[HSE06] melt-quenched amorphous Si3N4, Pb replacing Si (remark: this method missed its lab check in oxides; a learned potential made the glass): 1σ site-to-site variation in the vertical trap level above EV, charge state change -1 to -2 = 0.28 eV